Simulation summary

r2SCAN gives orthorhombic BaMo₂O₅(SeO₃)₂ (Cmc2₁) (T = 300 K) a frequency below which heat is carried in 100 nm grains (50%) of 52 cm-1.
r2SCAN predicts that black dioptase (copper metasilicate) (R3̄) (T = 600 K) has a frequency below which heat is carried in 100 nm grains (50%) of 63 cm-1 and a frequency below which heat is carried in 100 nm grains (90%) of 226 cm-1.
r2SCAN+rVV10 predicts that rhombohedral NaHoSe₂ (R3̄m) (T = 600 K) has a frequency below which heat is carried in 100 nm grains (50%) of 67 cm-1 and a frequency below which heat is carried in 100 nm grains (90%) of 140 cm-1.
r2SCAN predicts that orthorhombic indium niobate (Pnc2) (T = 600 K) has a frequency below which heat is carried in 100 nm grains (50%) of 84 cm-1 and a frequency below which heat is carried in 100 nm grains (90%) of 275 cm-1.
r2SCAN+rVV10 gives tetragonal AgCuCdGeSe₄ (I4̄) (T = 300 K) a frequency below which heat is carried in 100 nm grains (50%) of 38 cm-1 and a frequency below which heat is carried in 100 nm grains (90%) of 99 cm-1.
r2SCAN predicts that monoclinic KLiSi₂O₅ (P2₁) (T = 300 K) has a frequency below which heat is carried in 100 nm grains (50%) of 127 cm-1 and a frequency below which heat is carried in 100 nm grains (90%) of 465 cm-1.
r2SCAN gives cubic Cu₆SnWSe₈ (F4̄3m) (T = 600 K) a frequency below which heat is carried in 100 nm grains (50%) of 30 cm-1 and a frequency below which heat is carried in 100 nm grains (90%) of 67 cm-1.
r2SCAN predicts that hexagonal Na₃Ca₃GaP₄ (P6₃mc) (T = 600 K) has a frequency below which heat is carried in 100 nm grains (50%) of 49 cm-1 and a frequency below which heat is carried in 100 nm grains (90%) of 182 cm-1.
r2SCAN predicts that Sm2SnS5 (Pbam) (at 300 K) has a frequency below which heat is carried in 100 nm grains (50%) of 75 cm-1 and a frequency below which heat is carried in 100 nm grains (90%) of 155 cm-1.
r2SCAN gives trigonal Ba₃Si₆O₉N₄ (P3) (T = 600 K) a frequency below which heat is carried in 100 nm grains (50%) of 61 cm-1 and a frequency below which heat is carried in 100 nm grains (90%) of 591 cm-1.
r2SCAN+rVV10 predicts that monoclinic GaAl₂Te₃ (C2/m) (T = 600 K) has a frequency below which heat is carried in 100 nm grains (50%) of 44 cm-1 and a frequency below which heat is carried in 100 nm grains (90%) of 86 cm-1.
r2SCAN+rVV10 gives monoclinic ordered Zr₀.₅Ti₀.₅S₃ (Pm) (T = 300 K) a frequency below which heat is carried in 100 nm grains (50%) of 85 cm-1 and a frequency below which heat is carried in 100 nm grains (90%) of 167 cm-1.
r2SCAN+rVV10 gives monoclinic BaAl₄Se₇ (Pc) (T = 300 K) a frequency below which heat is carried in 100 nm grains (50%) of 91 cm-1 and a frequency below which heat is carried in 100 nm grains (90%) of 329 cm-1.
r2SCAN+rVV10 predicts that tetragonal CdSb₂ (I4₁22) (T = 300 K) has a frequency below which heat is carried in 100 nm grains (50%) of 36 cm-1 and a frequency below which heat is carried in 100 nm grains (90%) of 81 cm-1.
r2SCAN+U predicts that FeSbO4 (Cmmm) (at 600 K) has a frequency below which heat is carried in 100 nm grains (50%) of 134 cm-1 and a frequency below which heat is carried in 100 nm grains (90%) of 329 cm-1.
r2SCAN+rVV10 gives rhombohedral RhTe₆Br₃ (R3̄c) (T = 300 K) a frequency below which heat is carried in 100 nm grains (50%) of 41 cm-1 and a frequency below which heat is carried in 100 nm grains (90%) of 111 cm-1.